With r²SCAN, we obtain for Rb2Os3TaO12 [R-3m] a valence-band separation E_v1 − E_v2 within the VBM spin channel of 0.01 eV.